Task: estimate the DFT (r2SCAN) result for TcBe4Si (space group F-43m, no. 216).
Answer: bulk modulus B 190 GPa

Q: What does DFT (r2SCAN) give for Ba4Bi2Te (space group I-42d, no. 122)?
A: The bulk modulus B is 27 GPa.

Q: What does DFT-PBEsol give for MgCd4S5 (space group R3m, no. 160)?
A: The bulk modulus B is 60 GPa.

Task: estimate the DFT (r2SCAN) result for V3Mn2Co (space group P-3m1, no. 164).
Answer: bulk modulus B 135 GPa

Q: What does DFT (r2SCAN) give for MgAlBO4 (space group Pnma)?
A: The bulk modulus B is 180 GPa.

Task: estimate the DFT (r2SCAN) result for CsC2N5 (space group C2/c, no. 15).
Answer: bulk modulus B 15 GPa

Task: estimate the DFT (r2SCAN) result for Sc4MgPd5 (space group P4/mmm).
Answer: bulk modulus B 116 GPa

Task: estimate the PET-OMat-S (machine-learned potential) result for LiSbSe2 (space group R-3m, no. 166).
Answer: bulk modulus B 39 GPa

Task: estimate the r²SCAN+U result for Ag2CuNiF6 (space group P21/c).
Answer: bulk modulus B 84 GPa

Task: estimate the DFT (r2SCAN) result for Ti4Mn2AlC5 (space group P63/mmc, no. 194).
Answer: bulk modulus B 211 GPa

Task: estimate the DFT (r2SCAN) result for BaMgAgAs2 (space group I-4m2, no. 119).
Answer: bulk modulus B 50 GPa

Q: What does DFT (r2SCAN) give for ScMnSi (space group P-62m, no. 189)?
A: The bulk modulus B is 97 GPa.

Q: What does DFT-PBEsol give for Ba2Ag2IBr5 (space group Cm, no. 8)?
A: The bulk modulus B is 23 GPa.

Task: estimate the AM05 result for magnesium oxide (MgO).
Answer: bulk modulus B 154 GPa
Experimentally, MgO (Fm-3m) has a bulk modulus of 163 GPa (periclase).

Task: estimate the DFT (r2SCAN) result for MnCu5Al6 (space group Immm).
Answer: bulk modulus B 130 GPa

Q: What does r²SCAN+U give for Na2ZnNiO4 (space group P2/c, no. 13)?
A: The bulk modulus B is 130 GPa.

Task: estimate the MACE-MPA-0+D3(BJ) (machine-learned potential) result for KRb3Zn2Se4 (space group Cm, no. 8).
Answer: bulk modulus B 24 GPa

Q: What does MACE-MPA-0 (machine-learned potential) give for Mn6SiGe2 (space group P-62m) (remark: doubtful: it relaxed to a cell whose proportions differ from the given one's by over 8%)?
A: The bulk modulus B is 108 GPa.

Task: estimate the r²SCAN+rVV10 result for Rb2CuAuS2 (space group C2/m).
Answer: bulk modulus B 21 GPa

Q: What does DFT-PBEsol give for Cd4SSeTe2 (space group I-42m, no. 121)?
A: The bulk modulus B is 48 GPa.

Q: What does DFT-PBEsol give for SrAu2Zn2 (space group P4/nmm, no. 129)?
A: The bulk modulus B is 75 GPa.

Q: What does DFT (r2SCAN) give for GdCo2B2C (space group I4/mmm, no. 139)?
A: The bulk modulus B is 185 GPa.

Q: What does DFT (r2SCAN) give for SC16 gallium arsenide (space group Pa-3, no. 205)?
A: The bulk modulus B is 68 GPa.
Experimentally, GaAs (F-43m) has a bulk modulus of 75.4 GPa (single crystal, 298 K, from single-crystal elastic constants).

Q: What does Stillinger-Weber (force field) give for Cd4SSe2Te (space group I-42m, no. 121)?
A: The bulk modulus B is 52 GPa.

Task: estimate the DFT (r2SCAN) result for K3CrH7 (space group Fmm2, no. 42).
Answer: bulk modulus B 26 GPa

Q: What does DFT (r2SCAN) give for NiAs-type cobalt monoantimonide?
A: The bulk modulus B is 113 GPa.

Q: What does r²SCAN+rVV10 give for Y6ScTe8 (space group Fm-3m)?
A: The bulk modulus B is 59 GPa.

Task: estimate the DFT-PBEsol result for CoPt2Ni3 (space group P-3m1, no. 164).
Answer: bulk modulus B 243 GPa

Task: estimate the DFT (r2SCAN) result for Ag4TeO5 (space group I4/m, no. 87).
Answer: bulk modulus B 93 GPa

Q: What does DFT (r2SCAN) give for ZnGa5HfN7 (space group C222, no. 21)?
A: The bulk modulus B is 185 GPa.

Task: estimate the DFT (r2SCAN) result for NbFe2B2 (space group I4/mmm, no. 139).
Answer: bulk modulus B 242 GPa

Q: What does hybrid DFT (HSE06) give for Rh2ZnGa (space group P4/mmm, no. 123)?
A: The bulk modulus B is 201 GPa.